{"formula": "cubic antiperovskite Ca3GeO", "case": "(001) biaxial strain, ε = +3%", "xc": "SCAN", "energy relative to the unstrained cell [meV/atom]": 18.24, "mean in-plane stress, positive in tension [GPa]": 4.186}
{"formula": "Mg4Zn7O11", "sg": "Cc", "xc": "DFT (r2SCAN)", "volume [Å³/atom]": 11.8}
{"formula": "AcZnSbO5", "sg": "C2/c", "xc": "r2SCAN shifted to the HSE06 gap", "refractive index at 589 nm (at 29° from c)": 1.91, "refractive index at 589 nm (at 49° from a)": 1.96, "refractive index at 589 nm (along b)": 1.97}
{"formula": "AgIn2SbTe2", "sg": "Cmc2_1", "case": "Sb-on-Te antisite (Sb_Te), growth conditions giving the lowest defect formation energy", "xc": "r2SCAN+rVV10 with HSE06 band edges", "formation energy with Fermi level in mid gap [eV]": 0.13}
{"formula": "Ni2Cu2InSn", "sg": "P-6m2", "xc": "DFT-PBEsol", "density of states within about 0.2 eV of the Fermi level [states/eV per atom]": 0.344, "shear modulus (Hill average) [GPa]": 24.45, "Young's modulus (Hill average) [GPa]": 69.41, "elastic constant C11 [GPa]": 195.9, "elastic constant C12 [GPa]": 183.6, "elastic constant C13 [GPa]": 62.91}
{"formula": "ZnGeAsP", "sg": "Cc", "case": "vacancy on the As sublattice (V_As)", "xc": "hybrid DFT (HSE06)", "remark": "further charges may be stable", "transition level above valence band (+1/0) [eV]": 0.28, "transition level below conduction band (+1/0) [eV]": 1.33, "transition level above valence band (0/-1) [eV]": 0.61, "transition level below conduction band (0/-1) [eV]": 1.00}
{"formula": "Ga4GeO8 (20-1) deposited on WSe2 (0001)", "xc": "r2SCAN+rVV10", "work of separation [J/m²]": 0.249, "shortest distance across [Å]": 3.02, "interface dipole [eV]": 0.823}
{"formula": "TaVSn2Se8", "sg": "P-1", "xc": "HSE06+D3(BJ)", "net magnetic moment [μB/atom]": 0.16}
{"formula": "Na3Bi2UTe6", "sg": "C2/m", "xc": "r2SCAN+rVV10", "electron density of states mass [m_e]": 1.6, "effective density of conduction states at 300 K [per cm³]": 5e+19, "distance to the next conduction band of its spin [eV]": 0.02, "hole mass [m_e]": 29, "hole density of states mass [m_e]": 13, "effective density of valence states at 300 K [per cm³]": 1.2e+21}
{"formula": "Ti8CuC4", "sg": "C2/m", "xc": "DFT (r2SCAN)", "plasma frequency [eV]": 2.23, "rms Fermi velocity [×10⁵ m/s]": 2.09, "resistivity times mean free path [×10⁻¹⁶ Ω m²]": 22.8, "lowest plasma frequency [eV]": 1.82, "highest plasma frequency [eV]": 2.70, "resistivity times mean free path along best axis [×10⁻¹⁶ Ω m²]": 16.6}
{"formula": "ordered KIn0.75Al0.25P", "sg": "Pm", "xc": "DFT (r2SCAN)", "formation energy [eV/atom]": -0.55}
{"formula": "Zr2TiNbN4", "sg": "P-6m2", "xc": "PET-MAD-S 1.6 (machine-learned potential)", "remark": "without LO-TO splitting", "highest zone-center phonon frequency [cm-1]": 672}
{"formula": "NaMnCl5", "sg": "C2/c", "xc": "hybrid DFT (HSE06)", "sizes of the largest moments within atomic spheres (Mn) [μB]": 3.22, "sizes of the largest moments within atomic spheres (Cl) [μB]": 0.16}
{"formula": "CrO2 (110) deposited on Rh (100)", "xc": "r2SCAN+rVV10", "work of separation [J/m²]": 2.55, "shortest distance across [Å]": 1.85, "contact potential [eV]": 0.760}
{"formula": "YBi3S6", "sg": "P2_1/m", "xc": "r2SCAN+rVV10", "energy above hull [meV/atom]": 19, "cohesive energy [eV/atom]": 3.97, "density [g/cm³]": 6.02, "formation energy with spin-orbit coupling [eV/atom]": -0.835}
{"formula": "CaSnO3", "sg": "R-3", "case": "holes", "xc": "r2SCAN+SOC", "highest power factor over relaxation time (300 K) [×10¹⁰ W/(m K² s)]": 40, "highest power factor over relaxation time (600 K) [×10¹⁰ W/(m K² s)]": 41, "highest power factor over relaxation time (900 K) [×10¹⁰ W/(m K² s)]": 39}
{"formula": "rock-salt CaSe", "sg": "Fm-3m", "xc": "r2SCAN+rVV10", "highest phonon frequency [cm-1]": 269, "highest longitudinal phonon frequency at gamma [cm-1]": 269, "mean phonon frequency [cm-1]": 155, "Debye temperature of the mean phonon frequency [K]": 297, "widest phonon gap [cm-1]": 0, "zero point energy [meV/atom]": 28.8, "expt.": "zone-centre LO phonon = 220 cm⁻¹"}
{"formula": "Cs5S2F", "sg": "C2/c", "xc": "r2SCAN+rVV10", "hole mass (at 10° from the normal to the ab plane) [m_e]": 3.7, "hole mass (along b) [m_e]": 12, "hole mass (at 10° from a) [m_e]": 12}
{"formula": "Ti2NbSn", "sg": "Fm-3m", "case": "wavelength: 633, thickness: 10", "xc": "DFT-PBEsol", "yellowness b*": 3, "chroma C*": 3, "share of sunlight that a flat surface absorbs [%]": 41, "transmittance of daylight through a film 10 nm thick [%]": 18, "width of the hyperbolic range of photon energy [eV]": 0.00, "contrast of the reflectance between polarisations at 633 nm [points]": 0}
{"formula": "Mg2Pt5Cu", "sg": "I4/mmm", "xc": "DFT (r2SCAN)", "shear modulus [GPa]": 82.2, "Young's modulus [GPa]": 216, "Poisson ratio": 0.31, "density [g/cm³]": 15.2, "hydrostatic bulk modulus [GPa]": 191, "universal anisotropy index": 0.65}
{"formula": "Na4La3ScTe8", "sg": "R-3m", "xc": "r2SCAN+rVV10", "energy above hull [meV/atom]": 21, "cohesive energy [eV/atom]": 4.16, "density [g/cm³]": 4.98, "formation energy with spin-orbit coupling [eV/atom]": -1.559}
{"formula": "Sc3RhGa3", "sg": "C2/m", "xc": "DFT (r2SCAN)", "formation energy [eV/atom]": -0.77}
{"formula": "Ba2MnSe4", "sg": "Fmmm", "xc": "PBEsol+DMFT", "remark": "not the ground state", "calculated band gap [eV]": 0.00}
{"formula": "C10H19NO6", "sg": "P1", "xc": "r2SCAN+rVV10 shifted to the HSE06 gap", "refractive index at long wavelengths": 1.60, "electronic permittivity": 2.57, "refractive index at 589 nm": 1.62, "birefringence at long wavelengths": 0.028, "birefringence at 589 nm": 0.030, "Abbe number": 71}
{"formula": "Ba2Mg2As2O", "sg": "C2/m", "case": "electron transport", "xc": "HSE06+SOC", "Seebeck coefficient at 900 K (doping 1e+18 per cm³) [μV/K]": -527, "Seebeck coefficient at 900 K (doping 1e+19 per cm³) [μV/K]": -331, "Seebeck coefficient at 900 K (doping 1e+20 per cm³) [μV/K]": -156}
{"formula": "YMgScS4", "sg": "Imma", "case": "electron transport", "xc": "HSE06+SOC", "Seebeck coefficient at 900 K (doping 1e+18 per cm³) [μV/K]": -575, "Seebeck coefficient at 900 K (doping 1e+19 per cm³) [μV/K]": -379, "Seebeck coefficient at 900 K (doping 1e+20 per cm³) [μV/K]": -204, "Seebeck coefficient at 900 K (doping 1e+21 per cm³) [μV/K]": -107}
{"formula": "C4H12N2O10Se2V2", "sg": "P21/c", "xc": "r2SCAN+rVV10", "electron mass (along b) [m_e]": 7.0, "electron mass (along c) [m_e]": 16}
{"formula": "TlBF4", "sg": "Pnma", "case": "(0 0 1) surface, terminated by F over F and Tl, from the bulk band edges", "xc": "hybrid DFT (HSE06)", "surface ionization energy [eV]": 8.66}
{"formula": "NdNiGa", "sg": "Pnma", "xc": "DFT (r2SCAN)", "phonon energy below which half of the resistivity at 77 K lies [meV]": 10}
{"formula": "film of Si2N2O (110) on rhombohedral LaAlO3 (0001)", "xc": "r2SCAN+rVV10 with HSE06 band edges", "valence offset (film less substrate) [eV]": 2.05, "conduction offset (film less substrate) [eV]": 3.46}
{"formula": "NbVFe4", "sg": "F-43m", "xc": "DFT (r2SCAN)", "remark": "metallic, and in good metals electrons carry most of the heat", "bulk over shear modulus": 1.72, "longitudinal sound speed [km/s]": 5.67, "transverse sound speed [km/s]": 3.24, "mean sound speed [km/s]": 3.60, "Debye temperature [K]": 456, "minimum lattice thermal conductivity [W/(m K)]": 1.2}
{"formula": "NaBr3", "sg": "P-1", "xc": "PET-OMAD-S (machine-learned potential)", "shear modulus (Hill average) [GPa]": 4.07, "Young's modulus (Hill average) [GPa]": 10.31, "Poisson's ratio (Hill average)": 0.267, "longitudinal speed of sound in a polycrystal [km/s]": 1.976, "transverse speed of sound in a polycrystal [km/s]": 1.115, "elastic Debye temperature [K]": 114.8}